Computed values

Sr3ErRhO6 (R-3c) by r2SCAN → minimum Rh–O interatomic distance 2.08 Å, minimum Er–O interatomic distance 2.25 Å, minimum Sr–O interatomic distance 2.51 Å
monoclinic TiFePt3 (C2/c, monoclinic) by r2SCAN → minimum Fe–Pt interatomic distance 2.65 Å, minimum Ti–Pt interatomic distance 2.66 Å, distance between nearest platinum atoms 2.75 Å
tetragonal Y5Ni2Si (I4/mcm, tetragonal) by r2SCAN → distance between nearest nickel atoms 2.67 Å, minimum Y–Ni interatomic distance 2.86 Å, minimum Y–Si interatomic distance 3.16 Å
triclinic AgIrBr2F4 (P-1, triclinic) by r2SCAN → minimum Ir–F interatomic distance 1.92 Å, minimum Ir–Br interatomic distance 2.44 Å, minimum Ag–F interatomic distance 2.50 Å
CaPuO4 (R-3m) by r2SCAN → minimum Pu–O interatomic distance 1.94 Å, minimum Ca–O interatomic distance 2.39 Å
tetragonal Sr2ZnPtO6 (I4/m, tetragonal) by r2SCAN → minimum Pt–O interatomic distance 1.95 Å, minimum Zn–O interatomic distance 2.03 Å, minimum Sr–O interatomic distance 2.57 Å
Ga2UCl6 (P21/c) by r²SCAN+U → minimum U–Cl interatomic distance 2.61 Å, minimum Ga–Cl interatomic distance 2.82 Å
trigonal KHgScCl6 (P-31c, trigonal) by r²SCAN+rVV10 → minimum Sc–Cl interatomic distance 2.50 Å, minimum Hg–Cl interatomic distance 2.67 Å, minimum K–Cl interatomic distance 3.08 Å
monoclinic CsV2Cl6 (C2/m, monoclinic) by r²SCAN+U+rVV10 → minimum V–Cl interatomic distance 2.43 Å, minimum Cs–Cl interatomic distance 3.41 Å
Cr2GaN (P63/mmc) by r2SCAN → minimum Cr–N interatomic distance 2.03 Å, minimum Cr–Ga interatomic distance 2.66 Å
orthorhombic Pd7Au3Zn2 (Fmmm, orthorhombic) by r2SCAN → minimum Pd–Zn interatomic distance 2.74 Å, minimum Pd–Au interatomic distance 2.75 Å, distance between nearest palladium atoms 2.78 Å
orthorhombic Ba4Au3In (Pmm2, orthorhombic) by r2SCAN → minimum Au–In interatomic distance 2.99 Å, distance between nearest gold atoms 3.11 Å, minimum Ba–Au interatomic distance 3.37 Å
orthorhombic Ge2ON2 (Cmc21, orthorhombic) by r2SCAN → minimum Ge–O interatomic distance 1.76 Å, minimum Ge–N interatomic distance 1.82 Å
CaY2Co (P4/mmm) by r2SCAN → minimum Y–Co interatomic distance 2.94 Å, distance between nearest calcium atoms 3.48 Å
monoclinic Rb2K3PuO6 (C2/m, monoclinic) by r2SCAN → minimum Pu–O interatomic distance 2.00 Å, minimum K–O interatomic distance 2.65 Å, minimum Rb–O interatomic distance 2.82 Å
Rb2EuI4 (Pbam) by r²SCAN+rVV10 → minimum Eu–I interatomic distance 3.20 Å, minimum Rb–I interatomic distance 3.59 Å
monoclinic KPuVO5 (C2/c, monoclinic) by r²SCAN+U → minimum V–O interatomic distance 1.71 Å, minimum Pu–O interatomic distance 2.09 Å, minimum K–O interatomic distance 2.61 Å
monoclinic Rh2SnAs (P21/m, monoclinic) by r2SCAN → minimum Rh–As interatomic distance 2.43 Å, minimum Rh–Sn interatomic distance 2.66 Å
orthorhombic CoAsP (Pmn21, orthorhombic) by r2SCAN → minimum Co–P interatomic distance 2.22 Å, minimum Co–As interatomic distance 2.34 Å
monoclinic RbUI6 (C2/m, monoclinic) by r²SCAN+rVV10 → minimum U–I interatomic distance 2.91 Å, minimum Rb–I interatomic distance 3.75 Å
YHfNi2 (P4/mmm) by r2SCAN → minimum Hf–Ni interatomic distance 2.66 Å, minimum Y–Ni interatomic distance 3.02 Å
rhombohedral SrRhPd2Ga4 (R-3m, rhombohedral) by r2SCAN → minimum Pd–Ga interatomic distance 2.59 Å, minimum Rh–Ga interatomic distance 2.61 Å, minimum Sr–Ga interatomic distance 3.23 Å
tetragonal ordered CaIn0.8Al0.2 (P4/mmm, tetragonal) by r2SCAN → minimum Ca–Al interatomic distance 3.25 Å, minimum Ca–In interatomic distance 3.30 Å
tetragonal HfGeO4 (I41/amd, tetragonal) by r2SCAN → minimum Ge–O interatomic distance 1.74 Å, minimum Hf–O interatomic distance 2.11 Å